Task: estimate the r2SCAN meta-GGA result for Ir4WV3 (#65).
Answer: mean Bader charge (V) 1.22 e, mean Bader charge (W) 0.75 e and mean Bader charge (Ir) -1.10 e

Q: What does r2SCAN meta-GGA give for Co12Ca2P7 (#174)?
A: The mean Bader charge (Ca) is 1.33 e, the mean Bader charge (Co) is 0.15 e and the mean Bader charge (P) is -0.64 e.

Q: What does r2SCAN meta-GGA give for PbBaSi2O6 (#63)?
A: The mean Bader charge (Ba) is 1.67 e, the mean Bader charge (Pb) is 1.38 e, the mean Bader charge (Si) is 3.33 e and the mean Bader charge (O) is -1.62 e.

Q: What does r2SCAN meta-GGA give for Sr5MgGa4 (P4/mmm)?
A: The mean Bader charge (Sr) is 1.24 e, the mean Bader charge (Mg) is -0.82 e and the mean Bader charge (Ga) is -1.35 e.

Q: What does r2SCAN+rVV10 give for MoCrSe2S2 (#187)?
A: The mean Bader charge (Cr) is 1.11 e, the mean Bader charge (Mo) is 1.33 e, the mean Bader charge (Se) is -0.55 e and the mean Bader charge (S) is -0.67 e.

Q: What does r2SCAN+rVV10 give for C28H26CuN4O10 (P-1)?
A: The mean Bader charge (N) is -1.34 e, the mean Bader charge (H) is 0.24 e, the mean Bader charge (Cu) is 1.22 e, the mean Bader charge (C) is 0.37 e and the mean Bader charge (O) is -1.24 e.

Q: What does r2SCAN meta-GGA give for Rh5RuV6 (#10)?
A: The mean Bader charge (V) is 1.05 e, the mean Bader charge (Ru) is -1.06 e and the mean Bader charge (Rh) is -1.04 e.

Task: estimate the r2SCAN+rVV10 result for C9H12ClN3O4 (#2).
Answer: mean Bader charge (C) 0.34 e, mean Bader charge (H) 0.27 e, mean Bader charge (O) -0.87 e, mean Bader charge (N) -0.72 e and mean Bader charge (Cl) -0.75 e

Task: estimate the r2SCAN+rVV10 result for K3AgTe4 (Immm).
Answer: mean Bader charge (K) 0.80 e, mean Bader charge (Ag) 0.11 e and mean Bader charge (Te) -0.63 e

Q: What does r2SCAN+rVV10 give for C11H15AgCl2N2O6S (#4)?
A: The mean Bader charge (Cl) is -0.23 e.

Q: What does r2SCAN meta-GGA give for MgRh4Ir (C2/m)?
A: The mean Bader charge (Mg) is 1.59 e, the mean Bader charge (Rh) is -0.35 e and the mean Bader charge (Ir) is -0.17 e.

Task: estimate the r2SCAN meta-GGA result for Cr2ScBi3O12 (#15).
Answer: mean Bader charge (Bi) 2.07 e, mean Bader charge (Sc) 2.12 e, mean Bader charge (Cr) 2.20 e and mean Bader charge (O) -1.06 e

Q: What does r2SCAN meta-GGA give for Sr2Ge (#194)?
A: The mean Bader charge (Sr) is 1.23 e and the mean Bader charge (Ge) is -2.46 e.

Q: What does r2SCAN+rVV10 give for HgCs3I3 (#148)?
A: The mean Bader charge (Cs) is 0.82 e, the mean Bader charge (Hg) is -0.05 e and the mean Bader charge (I) is -0.80 e.

Q: What does r2SCAN meta-GGA give for Pb3NiEr5 (#193)?
A: The mean Bader charge (Er) is 1.43 e, the mean Bader charge (Ni) is -1.59 e and the mean Bader charge (Pb) is -1.85 e.

Q: What does r2SCAN meta-GGA give for β-AlLi (#227)?
A: The mean Bader charge (Li) is 0.85 e and the mean Bader charge (Al) is -0.85 e.